Computed values

Calculations on hole-type charge carriers in hexagonal mercury sulfide [P63/m] with HSE06 with spin–orbit coupling yield a thermopower at 600 K for a doping level of 1e+18 cm⁻³ of 509 μV K⁻¹, a thermopower at 600 K for a doping level of 1e+19 cm⁻³ of 315 μV K⁻¹, a thermopower at 600 K for a doping level of 1e+20 cm⁻³ of 140 μV K⁻¹ and a thermopower at 600 K for a doping level of 1e+21 cm⁻³ of 28 μV K⁻¹. Calculations on electrons in the conduction band of hexagonal BaZnSi [P63/mmc] with HSE06 with spin–orbit coupling yield a thermopower at 600 K for a doping level of 1e+19 cm⁻³ of -1 μV K⁻¹, a thermopower at 600 K for a doping level of 1e+20 cm⁻³ of -2 μV K⁻¹ and a thermopower at 600 K for a doping level of 1e+21 cm⁻³ of -13 μV K⁻¹. With HSE06 with spin–orbit coupling, we obtain for hole-type charge carriers in monoclinic SnW2O8 [P2/c] (remark: The holes are so heavy that they may hop rather than move in bands, which the calculation assumes) a thermopower at 600 K for a doping level of 1e+18 cm⁻³ of 840 μV K⁻¹, a thermopower at 600 K for a doping level of 1e+19 cm⁻³ of 642 μV K⁻¹, a thermopower at 600 K for a doping level of 1e+20 cm⁻³ of 443 μV K⁻¹ and a thermopower at 600 K for a doping level of 1e+21 cm⁻³ of 244 μV K⁻¹. With HSE06 with spin–orbit coupling, we obtain for hole-type charge carriers in tetragonal barium trisulfide [P-421m] a thermopower at 600 K for a doping level of 1e+18 cm⁻³ of 715 μV K⁻¹, a thermopower at 600 K for a doping level of 1e+19 cm⁻³ of 517 μV K⁻¹, a thermopower at 600 K for a doping level of 1e+20 cm⁻³ of 324 μV K⁻¹ and a thermopower at 600 K for a doping level of 1e+21 cm⁻³ of 158 μV K⁻¹. Calculations on hole-type charge carriers in orthorhombic CuPtAsS2 [Cmc21] with HSE06 with spin–orbit coupling yield a thermopower at 600 K for a doping level of 1e+18 cm⁻³ of 261 μV K⁻¹, a thermopower at 600 K for a doping level of 1e+19 cm⁻³ of 302 μV K⁻¹, a thermopower at 600 K for a doping level of 1e+20 cm⁻³ of 130 μV K⁻¹ and a thermopower at 600 K for a doping level of 1e+21 cm⁻³ of 68 μV K⁻¹. Calculations on holes in AgSbO3 [Fd-3m] with HSE06 with spin–orbit coupling (remark: The holes are so heavy that they may hop rather than move in bands, which the calculation assumes) yield a thermopower at 600 K for a doping level of 1e+18 cm⁻³ of 876 μV K⁻¹, a thermopower at 600 K for a doping level of 1e+19 cm⁻³ of 678 μV K⁻¹, a thermopower at 600 K for a doping level of 1e+20 cm⁻³ of 480 μV K⁻¹ and a thermopower at 600 K for a doping level of 1e+21 cm⁻³ of 284 μV K⁻¹. With r2SCAN with spin–orbit coupling, we obtain for electrons in the conduction band of hexagonal La2Zn6Ge3 [P-62m] (remark: The undoped crystal's own electrons and holes change the coefficient by 10 μV/K or more up to 10²¹ per cm³ at 300 K, up to 10²¹ at 600 K and up to 10²¹ at 900 K, and the second set's often at heavier doping and lower temperature too. Those values hang on the overlap, and on giving electrons and holes the same relaxation time. r2SCAN can close a real gap. HSE06 gives these bands no gap) a thermopower at 600 K for a doping level of 1e+18 cm⁻³ of -39 μV K⁻¹, a thermopower at 600 K for a doping level of 1e+19 cm⁻³ of -40 μV K⁻¹, a thermopower at 600 K for a doping level of 1e+20 cm⁻³ of -45 μV K⁻¹ and a thermopower at 600 K for a doping level of 1e+21 cm⁻³ of -41 μV K⁻¹. Calculations on hole-type charge carriers in orthorhombic BaMgH4 [Cmcm] with r2SCAN with spin–orbit coupling yield a thermopower at 600 K for a doping level of 1e+18 cm⁻³ of 519 μV K⁻¹, a thermopower at 600 K for a doping level of 1e+19 cm⁻³ of 323 μV K⁻¹, a thermopower at 600 K for a doping level of 1e+20 cm⁻³ of 145 μV K⁻¹ and a thermopower at 600 K for a doping level of 1e+21 cm⁻³ of 45 μV K⁻¹. Calculations on holes in BiMg2O2(PO4) [Cmcm] with r2SCAN with spin–orbit coupling yield a thermopower at 600 K for a doping level of 1e+18 cm⁻³ of 803 μV K⁻¹, a thermopower at 600 K for a doping level of 1e+19 cm⁻³ of 604 μV K⁻¹, a thermopower at 600 K for a doping level of 1e+20 cm⁻³ of 406 μV K⁻¹ and a thermopower at 600 K for a doping level of 1e+21 cm⁻³ of 210 μV K⁻¹. With r2SCAN with spin–orbit coupling, we obtain for electrons in the conduction band of rhombohedral boron nitride a thermopower at 600 K for a doping level of 1e+18 cm⁻³ of -649 μV K⁻¹, a thermopower at 600 K for a doping level of 1e+19 cm⁻³ of -451 μV K⁻¹, a thermopower at 600 K for a doping level of 1e+20 cm⁻³ of -258 μV K⁻¹ and a thermopower at 600 K for a doping level of 1e+21 cm⁻³ of -99 μV K⁻¹. Calculations on electrons in Zn2MoO4(SeO3) [P21] with r2SCAN with spin–orbit coupling yield a thermopower at 600 K for a doping level of 1e+18 cm⁻³ of -775 μV K⁻¹, a thermopower at 600 K for a doping level of 1e+19 cm⁻³ of -577 μV K⁻¹, a thermopower at 600 K for a doping level of 1e+20 cm⁻³ of -379 μV K⁻¹ and a thermopower at 600 K for a doping level of 1e+21 cm⁻³ of -186 μV K⁻¹. Calculations on hole-type charge carriers in orthorhombic Au2SnS3 [Cmc21] with HSE06 with spin–orbit coupling yield a thermopower at 600 K for a doping level of 1e+18 cm⁻³ of 564 μV K⁻¹, a thermopower at 600 K for a doping level of 1e+19 cm⁻³ of 367 μV K⁻¹, a thermopower at 600 K for a doping level of 1e+20 cm⁻³ of 183 μV K⁻¹ and a thermopower at 600 K for a doping level of 1e+21 cm⁻³ of 61 μV K⁻¹. With r2SCAN with spin–orbit coupling, we obtain for electrons in the conduction band of triclinic C7H4N3OTl [P-1] a thermopower at 600 K for a doping level of 1e+18 cm⁻³ of -670 μV K⁻¹, a thermopower at 600 K for a doping level of 1e+19 cm⁻³ of -471 μV K⁻¹, a thermopower at 600 K for a doping level of 1e+20 cm⁻³ of -274 μV K⁻¹ and a thermopower at 600 K for a doping level of 1e+21 cm⁻³ of -81 μV K⁻¹. With HSE06 with spin–orbit coupling, we obtain for hole-type charge carriers in cubic ScGaF6 [Fm-3m] a thermopower at 600 K for a doping level of 1e+18 cm⁻³ of 866 μV K⁻¹, a thermopower at 600 K for a doping level of 1e+19 cm⁻³ of 668 μV K⁻¹, a thermopower at 600 K for a doping level of 1e+20 cm⁻³ of 470 μV K⁻¹ and a thermopower at 600 K for a doping level of 1e+21 cm⁻³ of 271 μV K⁻¹. With r2SCAN with spin–orbit coupling, we obtain for electrons in the conduction band of orthorhombic copper thiophosphate [Pmn21] a thermopower at 600 K for a doping level of 1e+18 cm⁻³ of -708 μV K⁻¹, a thermopower at 600 K for a doping level of 1e+19 cm⁻³ of -510 μV K⁻¹, a thermopower at 600 K for a doping level of 1e+20 cm⁻³ of -313 μV K⁻¹ and a thermopower at 600 K for a doping level of 1e+21 cm⁻³ of -129 μV K⁻¹. Calculations on hole-type charge carriers in tetragonal BaPd2P4 [I4/mmm] with r2SCAN with spin–orbit coupling (remark: The undoped crystal's own electrons and holes change the coefficient by 10 μV/K or more up to 10²¹ per cm³ at 300 K, up to 10²¹ at 600 K and up to 10²¹ at 900 K, and the second set's often at heavier doping and lower temperature too. Those values hang on the overlap, and on giving electrons and holes the same relaxation time. r2SCAN can close a real gap. HSE06 gives these bands no gap) yield a thermopower at 600 K for a doping level of 1e+18 cm⁻³ of 32 μV K⁻¹, a thermopower at 600 K for a doping level of 1e+19 cm⁻³ of 32 μV K⁻¹, a thermopower at 600 K for a doping level of 1e+20 cm⁻³ of 33 μV K⁻¹ and a thermopower at 600 K for a doping level of 1e+21 cm⁻³ of 31 μV K⁻¹. With r2SCAN with spin–orbit coupling, we obtain for electrons in the conduction band of trigonal barium zincate [P3121] a thermopower at 600 K for a doping level of 1e+18 cm⁻³ of -464 μV K⁻¹, a thermopower at 600 K for a doping level of 1e+19 cm⁻³ of -270 μV K⁻¹ and a thermopower at 600 K for a doping level of 1e+20 cm⁻³ of -104 μV K⁻¹. With HSE06 with spin–orbit coupling, we obtain for hole-type charge carriers in wolframite-type indium vanadate a thermopower at 600 K for a doping level of 1e+18 cm⁻³ of 728 μV K⁻¹, a thermopower at 600 K for a doping level of 1e+19 cm⁻³ of 530 μV K⁻¹, a thermopower at 600 K for a doping level of 1e+20 cm⁻³ of 335 μV K⁻¹ and a thermopower at 600 K for a doping level of 1e+21 cm⁻³ of 156 μV K⁻¹. Calculations on hole-type charge carriers in monoclinic IrSbS4 [C2/m] with r2SCAN with spin–orbit coupling (remark: The undoped crystal's own electrons and holes change the coefficient by 10 μV/K or more up to 10¹⁸ per cm³ at 900 K, and the second set's often at heavier doping and lower temperature too. Those values hang on the gap, and on giving electrons and holes the same relaxation time. r2SCAN usually makes a gap too narrow. HSE06 gives these bands a gap of 1.78 eV) yield a thermopower at 600 K for a doping level of 1e+18 cm⁻³ of 760 μV K⁻¹, a thermopower at 600 K for a doping level of 1e+19 cm⁻³ of 561 μV K⁻¹, a thermopower at 600 K for a doping level of 1e+20 cm⁻³ of 363 μV K⁻¹ and a thermopower at 600 K for a doping level of 1e+21 cm⁻³ of 170 μV K⁻¹. With HSE06 with spin–orbit coupling, we obtain for hole-type charge carriers in monoclinic Hg2ZnSe3 [Cc] a thermopower at 600 K for a doping level of 1e+18 cm⁻³ of 516 μV K⁻¹, a thermopower at 600 K for a doping level of 1e+19 cm⁻³ of 385 μV K⁻¹, a thermopower at 600 K for a doping level of 1e+20 cm⁻³ of 203 μV K⁻¹ and a thermopower at 600 K for a doping level of 1e+21 cm⁻³ of 81 μV K⁻¹. Calculations on holes in KAgF4 [I4/mcm] with HSE06 with spin–orbit coupling yield a thermopower at 600 K for a doping level of 1e+18 cm⁻³ of 812 μV K⁻¹, a thermopower at 600 K for a doping level of 1e+19 cm⁻³ of 614 μV K⁻¹, a thermopower at 600 K for a doping level of 1e+20 cm⁻³ of 416 μV K⁻¹ and a thermopower at 600 K for a doping level of 1e+21 cm⁻³ of 225 μV K⁻¹. With HSE06 with spin–orbit coupling, we obtain for electrons in YIrSi3 [I4mm] a thermopower at 600 K for a doping level of 1e+18 cm⁻³ of 1 μV K⁻¹, a thermopower at 600 K for a doping level of 1e+19 cm⁻³ of 1 μV K⁻¹, a thermopower at 600 K for a doping level of 1e+20 cm⁻³ of 1 μV K⁻¹ and a thermopower at 600 K for a doping level of 1e+21 cm⁻³ of 2 μV K⁻¹. With r2SCAN with spin–orbit coupling, we obtain for hole-type charge carriers in tetragonal MgCdZn2Se4 [I-42m] a thermopower at 600 K for a doping level of 1e+18 cm⁻³ of 635 μV K⁻¹, a thermopower at 600 K for a doping level of 1e+19 cm⁻³ of 438 μV K⁻¹, a thermopower at 600 K for a doping level of 1e+20 cm⁻³ of 249 μV K⁻¹ and a thermopower at 600 K for a doping level of 1e+21 cm⁻³ of 104 μV K⁻¹. With HSE06 with spin–orbit coupling, we obtain for hole-type charge carriers in monoclinic Na2TiO3 [C2/c] a thermopower at 600 K for a doping level of 1e+18 cm⁻³ of 777 μV K⁻¹, a thermopower at 600 K for a doping level of 1e+19 cm⁻³ of 579 μV K⁻¹, a thermopower at 600 K for a doping level of 1e+20 cm⁻³ of 384 μV K⁻¹ and a thermopower at 600 K for a doping level of 1e+21 cm⁻³ of 208 μV K⁻¹. With r2SCAN with spin–orbit coupling, we obtain for electrons in the conduction band of triclinic Ca2ZrTiGe2O10 [P-1] a thermopower at 600 K for a doping level of 1e+18 cm⁻³ of -755 μV K⁻¹, a thermopower at 600 K for a doping level of 1e+19 cm⁻³ of -557 μV K⁻¹, a thermopower at 600 K for a doping level of 1e+20 cm⁻³ of -358 μV K⁻¹ and a thermopower at 600 K for a doping level of 1e+21 cm⁻³ of -155 μV K⁻¹. With HSE06 with spin–orbit coupling, we obtain for electrons in the conduction band of tetragonal Y2Be2GeO7 [P-421m] a thermopower at 600 K for a doping level of 1e+18 cm⁻³ of -498 μV K⁻¹, a thermopower at 600 K for a doping level of 1e+19 cm⁻³ of -302 μV K⁻¹ and a thermopower at 600 K for a doping level of 1e+20 cm⁻³ of -128 μV K⁻¹. With HSE06 with spin–orbit coupling, we obtain for hole-type charge carriers in tetragonal cadmium indium selenide [I-42m] a thermopower at 600 K for a doping level of 1e+18 cm⁻³ of 601 μV K⁻¹, a thermopower at 600 K for a doping level of 1e+19 cm⁻³ of 406 μV K⁻¹, a thermopower at 600 K for a doping level of 1e+20 cm⁻³ of 230 μV K⁻¹ and a thermopower at 600 K for a doping level of 1e+21 cm⁻³ of 98 μV K⁻¹. Calculations on electrons in KCuO2 [Cmcm] with HSE06 with spin–orbit coupling yield a thermopower at 600 K for a doping level of 1e+18 cm⁻³ of -757 μV K⁻¹, a thermopower at 600 K for a doping level of 1e+19 cm⁻³ of -558 μV K⁻¹, a thermopower at 600 K for a doping level of 1e+20 cm⁻³ of -362 μV K⁻¹ and a thermopower at 600 K for a doping level of 1e+21 cm⁻³ of -183 μV K⁻¹. Calculations on electrons in the conduction band of pyrochlore cadmium pyrotantalate with r2SCAN with spin–orbit coupling yield a thermopower at 600 K for a doping level of 1e+18 cm⁻³ of -448 μV K⁻¹, a thermopower at 600 K for a doping level of 1e+19 cm⁻³ of -255 μV K⁻¹ and a thermopower at 600 K for a doping level of 1e+20 cm⁻³ of -95 μV K⁻¹. With r2SCAN with spin–orbit coupling, we obtain for electrons in the conduction band of hexagonal tungsten diselenide [P-6m2] (remark: The undoped crystal's own electrons and holes change the coefficient by 10 μV/K or more up to 10¹⁸ per cm³ at 900 K, and the second set's often at heavier doping and lower temperature too. Those values hang on the gap, and on giving electrons and holes the same relaxation time. r2SCAN usually makes a gap too narrow. HSE06 gives these bands a gap of 1.46 eV) a thermopower at 600 K for a doping level of 1e+18 cm⁻³ of -661 μV K⁻¹, a thermopower at 600 K for a doping level of 1e+19 cm⁻³ of -463 μV K⁻¹, a thermopower at 600 K for a doping level of 1e+20 cm⁻³ of -272 μV K⁻¹ and a thermopower at 600 K for a doping level of 1e+21 cm⁻³ of -117 μV K⁻¹. Calculations on hole-type charge carriers in rhombohedral NaCu3Te2 [R-3m] with r2SCAN with spin–orbit coupling (remark: The undoped crystal's own electrons and holes change the coefficient by 10 μV/K or more up to 10¹⁸ per cm³ at 600 K and up to 10¹⁹ at 900 K, and the second set's often at heavier doping and lower temperature too. Those values, of which some even have their sign reversed, hang on the gap, and on giving electrons and holes the same relaxation time. r2SCAN usually makes a gap too narrow. HSE06 gives these bands a gap of 0.79 eV) yield a thermopower at 600 K for a doping level of 1e+18 cm⁻³ of 336 μV K⁻¹, a thermopower at 600 K for a doping level of 1e+19 cm⁻³ of 333 μV K⁻¹, a thermopower at 600 K for a doping level of 1e+20 cm⁻³ of 172 μV K⁻¹ and a thermopower at 600 K for a doping level of 1e+21 cm⁻³ of 112 μV K⁻¹. With HSE06 with spin–orbit coupling, we obtain for hole-type charge carriers in orthorhombic Sr2YAlS5 [Cmc21] a thermopower at 600 K for a doping level of 1e+18 cm⁻³ of 623 μV K⁻¹, a thermopower at 600 K for a doping level of 1e+19 cm⁻³ of 426 μV K⁻¹, a thermopower at 600 K for a doping level of 1e+20 cm⁻³ of 238 μV K⁻¹ and a thermopower at 600 K for a doping level of 1e+21 cm⁻³ of 104 μV K⁻¹.